Calculations on Sr4Ag3As4 (space group P63/mmc) with DFT (PBEsol) yield a magnetic moment of 0.00 μB per formula unit.